Crystal & Space group & System & Theory & Binding energy of one added He atom [eV] & Volume that one added He atom takes up [Å³] & Change of the cell's net moment with one He atom added [μB] \\
\hline
ScZr3N4 & Pm-3m & interstitial He & r2SCAN meta-GGA & -3.96 & 5.3 & 0.00 \\